Calculations on SrCaS6 (space group P-4) with CAM-B3LYP yield an energy of mixing from SrS3 and CaS3 in the P-421m structure of 1.634 meV/atom.